{"compound": "Sc4As2PS", "space_group": "P2/m", "method": "r²SCAN", "mean Bader charge (Sc) [e]": 1.69, "mean Bader charge (As) [e]": -1.71, "mean Bader charge (P) [e]": -1.82, "mean Bader charge (S) [e]": -1.50}
{"compound": "orthorhombic PdSi(011)/tetragonal Si3Ge(110) [diamond structure (100)] interface", "method": "r2SCAN+rVV10 with HSE06 band edges", "remark": "this method failed a lab check: a barrier's change between two metals on one substrate", "electron barrier [eV]": 0.54, "hole barrier [eV]": 0.29}
{"compound": "Y2ScNa3O6", "space_group": "C2/m, no. 12", "system": "constrained to the Y2ScCu3O6 lattice", "method": "HSE", "calculated band gap [eV]": 3.5}
{"compound": "Sc2SiO5 (scandium oxyorthosilicate)", "space_group": "C2/c, no. 15", "method": "HSE", "volume [Å³/atom]": 12}
{"compound": "alpha-iron tetraphosphide", "system": "based on the r2SCAN crystal structure", "method": "HSE06 with spin-orbit coupling", "calculated band gap [eV]": 2.0, "experimental value": "band gap = 0.32 eV (monoclinic, 300 K, thermal gap, twice the resistivity activation energy, resistivity vs temperature)"}
{"compound": "LaCuOSe", "space_group": "P4/nmm", "system": "self-trapped electron", "method": "r²SCAN", "remark": "no self-trapped carrier was found", "trapping energy [eV]": 0.00}
{"compound": "Mg3ZrRh4", "space_group": "P4/mmm, no. 123", "method": "r²SCAN", "reflectance (450 nm) [%]": 52, "reflectance (550 nm) [%]": 56, "reflectance (633 nm) [%]": 57, "reflectance (650 nm) [%]": 57}
{"compound": "KLiYF5 (KLYF)", "space_group": "P2_1/c, no. 14", "method": "r²SCAN", "rms displacement at 298 K (K, a) [Å]": 0.117, "rms displacement at 298 K (K, b) [Å]": 0.117, "rms displacement at 298 K (K, c) [Å]": 0.117, "rms displacement at 298 K (Li, a) [Å]": 0.124, "rms displacement at 298 K (Li, b) [Å]": 0.123, "rms displacement at 298 K (Li, c) [Å]": 0.126}
{"compound": "Ti2TaO6", "space_group": "P4_2nm, no. 102", "method": "r2SCAN+U", "log moment slope with log volume": 0.21, "hydrostatic bulk modulus [GPa]": 229}
{"compound": "Hf2CoIn", "space_group": "C2/m, no. 12", "method": "r²SCAN", "remark": "metallic, and in good metals electrons carry most of the heat", "bulk over shear modulus": 2.29, "longitudinal sound speed [km/s]": 3.95, "transverse sound speed [km/s]": 2.08, "mean sound speed [km/s]": 2.32, "Debye temperature [K]": 258, "minimum lattice thermal conductivity [W/(m K)]": 0.63}
{"compound": "C5H16Cl2O9P2Zn", "space_group": "P-1, no. 2", "method": "r2SCAN+rVV10", "bulk over shear modulus": 2.03, "longitudinal sound speed [km/s]": 3.59, "transverse sound speed [km/s]": 1.95, "mean sound speed [km/s]": 2.18, "Debye temperature [K]": 303, "minimum lattice thermal conductivity [W/(m K)]": 0.91}
{"compound": "Zr6PdGe2", "space_group": "P-62m, no. 189", "method": "r²SCAN", "remark": "metallic, and in good metals electrons carry most of the heat", "bulk over shear modulus": 2.02, "longitudinal sound speed [km/s]": 5.33, "transverse sound speed [km/s]": 2.91, "mean sound speed [km/s]": 3.25, "Debye temperature [K]": 354, "minimum lattice thermal conductivity [W/(m K)]": 0.83}
{"compound": "rutile germanium dioxide", "system": "N_O-N_O pair", "method": "HSE", "remark": "shallow levels aren't counted", "lowest stable charge [e]": -2}
{"compound": "LuTiSi", "space_group": "P4/nmm, no. 129", "system": "(101) surface plane, terminated by half a layer of Si, with Ti beneath", "method": "r²SCAN", "moment within spheres of topmost atoms (Ti) [μB]": 0.62}
{"compound": "TiH2Te2", "space_group": "C2/m, no. 12", "method": "HSE", "calculated band gap [eV]": 0.0}
{"compound": "NaAlSe2", "space_group": "C2/c", "system": "-1.6% biaxial strain in the (001) plane", "method": "r²SCAN", "volume [Å³/atom]": 25}